Simulation summary

formula  symmetry  functional  remark  result
MnFe2B4  Immm  r²SCAN  -  unit cell volume 111.2 Å³; number of atoms in the cell 14
SrAl2Ga2  P-3m1  PET-MAD-S 1.6 (machine-learned potential)  -  unit cell volume 119.8 Å³; number of atoms in the cell 5
SiC  P3m1  GFN1-xTB (tight binding)  -  unit cell volume (10 atoms) 112.9 Å³
Cr4Al3  I4/mmm  r²SCAN  -  unit cell volume 189.1 Å³; number of atoms in the cell 14
MgHg4S3Te2  R3m  r²SCAN  -  unit cell volume (hexagonal axes, 30 atoms) 878.4 Å³; volume per atom 29.28 Å³
SnHgSTe  R3m  MACE-MPA-0 (machine-learned potential)  -  unit cell volume (hexagonal axes, 12 atoms) 422.8 Å³; volume per atom 35.24 Å³
In3Al2AsSb4  R3m  LDA  -  unit cell volume (hexagonal axes) 911.5 Å³; number of atoms in the cell 30
tetragonal PbTiO3  P4mm  PBEsol  -  unit cell volume 62.93 Å³; number of atoms in the cell 5
Cs2V2HBr5  Ama2  r²SCAN+U  -  unit cell volume 1246 Å³; number of atoms in the cell 40; volume per atom 31.15 Å³
ZrS3  P21/m  SCAN  -  unit cell volume 173.1 Å³; number of formula units Z 2
Pt7NiGe4  C2/m  HSE06  -  unit cell volume 358.4 Å³; number of atoms in the cell 24
LiYPdSn  F-43m  LDA  -  unit cell volume (16 atoms) 284.9 Å³
Ti3Ta2Nb2N7  R3m  PET-OMAD-S (machine-learned potential)  -  unit cell volume (hexagonal axes, Z = 3) 419.6 Å³
Sc2Zr5O13  P1  r²SCAN  -  unit cell volume 458.4 Å³; number of atoms in the cell 40; volume per atom 11.46 Å³
Ba2SrMg  P4/mmm  r²SCAN+SOC  -  unit cell volume 209.2 Å³; number of atoms in the cell 4
Ca2Au3Ga  Pmm2  PBEsol  -  unit cell volume 128.2 Å³; number of atoms in the cell 6
Ba2Pt  R-3m  PBEsol  -  unit cell volume (hexagonal axes, Z = 3) 383.1 Å³
ThRh2Ge2  I4/mmm  r²SCAN  -  unit cell volume 181.1 Å³; number of formula units Z 2; volume per atom 18.11 Å³
lonsdaleite Ge  -  r²SCAN  -  unit cell volume 91.52 Å³; number of atoms in the cell 4
Rb2TiP2  Ibam  r²SCAN+rVV10  -  unit cell volume (Z = 4) 625.2 Å³; volume per atom 31.26 Å³
CuNbO3  P21/c  MACE-MPA-0+D3(BJ) (machine-learned potential)  -  unit cell volume 227.3 Å³; number of formula units Z 4
KNa2PO3S  Cm  MACE-MPA-0 (machine-learned potential)  -  unit cell volume (Z = 2) 275.4 Å³; volume per atom 17.21 Å³
rock salt PbSe  Fm-3m  GFN1-xTB (tight binding)  -  unit cell volume (Z = 4) 207.8 Å³
Y6Tl2SiC  Fm-3m  PBEsol  -  unit cell volume 1045 Å³; number of atoms in the cell 40
AgAu3  P-3m1  PBEsol  -  unit cell volume 67.61 Å³; number of formula units Z 1
Li4GeSiS6  Cm  PET-OMat-S (machine-learned potential)  -  unit cell volume 488.8 Å³; number of atoms in the cell 24
La2MoO6  I-42m  HSE06  -  unit cell volume 296.8 Å³; number of atoms in the cell 18; volume per atom 16.49 Å³
Fe4Rh2Pd2Pt  C2/m  r²SCAN  -  unit cell volume 247.9 Å³; number of atoms in the cell 18; volume per atom 13.77 Å³
RhVO4  Pnma  r²SCAN  -  unit cell volume (24 atoms) 288.2 Å³
RbTi2(PO4)3  R-3c  r²SCANh  -  unit cell volume (hexagonal axes, Z = 6) 1410 Å³
Ga2Te3  I41md  vdW-DF2  -  unit cell volume 796.2 Å³; number of formula units Z 4
Mn4Ni5  I4/mmm  PBEsol  not the ground state  unit cell volume (Z = 2) 201.1 Å³